Calculated properties

formula  space group  theory  remark  result
rhombohedral InGa2B2As5  R3m  HSE12s  -  unit-cell volume (hexagonal axes) 600.9 Å³; number of atoms in the cell 30
cubic CrCo3Te4  P-43m  DFT (PBEsol)  -  unit cell volume (Z = 1) 168.5 Å³; volume per atom 21.06 Å³
orthorhombic Ba3SrCa4  Pmn21  r2SCAN meta-GGA  -  unit cell volume 842.6 Å³; number of formula units Z 2
MnFeCo2  Pmm2  OFR2  -  unit-cell volume (Z = 1) 41.84 Å³
tetragonal LiCa2NSe  P4/mmm  MACE-MPA-0 (machine-learned potential)  -  volume of the conventional unit cell 93.17 Å³; number of formula units Z 1; volume per atom 18.63 Å³
hexagonal ZnO  P63mc  MACE-MPA-0+D3(BJ) (machine-learned potential)  -  unit cell volume (Z = 4) 97.26 Å³
rhombohedral In3Ga2Al2As7  R3m  PET-OMAD-S+D3(BJ) (machine-learned potential)  -  volume of the conventional unit cell (hexagonal axes, 42 atoms) 1021 Å³; volume per atom 24.31 Å³
Ba5(BO3)3F  Pnma  DFT (PBE)  -  volume of the unit cell (72 atoms) 1202 Å³
chalcostibite CuSbS2  Pnma  AM05  -  unit cell volume (16 atoms) 322.1 Å³
monoclinic InAlGa2P4  Cm  SevenNet-l3i5 (machine-learned potential)  -  unit-cell volume 355.0 Å³; number of atoms in the cell 16
LiPdGa2  Fm-3m  SevenNet-l3i5 (machine-learned potential)  -  volume of the unit cell 238.0 Å³; number of formula units Z 4
LiCuPo  F-43m  r2SCAN meta-GGA  -  unit cell volume (12 atoms) 249.6 Å³
tetragonal HfCo2Cu  P4/mmm  DFT (PBEsol)  -  unit-cell volume 50.22 Å³; number of formula units Z 1; volume per atom 12.55 Å³
orthorhombic Ba3SrGe2O8  Amm2  rigid-ion Morse (force field)  -  cell volume V (28 atoms) 400.0 Å³
rhombohedral Ag12Au4Te7Se  R3  r2SCAN meta-GGA  -  volume of the conventional unit cell (hexagonal axes) 1695 Å³; number of atoms in the cell 72
MgSi  Cmcm  r2SCAN meta-GGA  -  conventional cell volume (8 atoms) 148.6 Å³
orthorhombic MgCdZnHgSe4  Pmm2  PET-OMAD-S (machine-learned potential)  -  unit cell volume (8 atoms) 210.1 Å³
trigonal Ta2CN  P3m1  r2SCAN meta-GGA  -  unit cell volume (Z = 1) 53.89 Å³
hexagonal SrPtZn  P63/mmc  SevenNet-l3i5 (machine-learned potential)  -  unit cell volume (6 atoms) 142.8 Å³
orthorhombic Sc2Mn2SiGe  Pmn21  DFT (PBEsol)  not the ground state  volume of the unit cell 182.8 Å³; number of formula units Z 2; volume per atom 15.23 Å³
rhombohedral ScH2Br  R-3m  r2SCAN meta-GGA  -  unit cell volume (hexagonal axes) 326.9 Å³; number of formula units Z 6; volume per atom 13.62 Å³
cubic Li2PdAl  F-43m  r2SCAN meta-GGA  -  unit cell volume 224.6 Å³; number of formula units Z 4
LiCuTi4S8  F-43m  r2SCAN meta-GGA  -  unit cell volume 1013 Å³; number of atoms in the cell 56
orthorhombic TaNb3As2Sb2  Pmm2  SevenNet-l3i5 (machine-learned potential)  -  volume of the unit cell (8 atoms) 158.1 Å³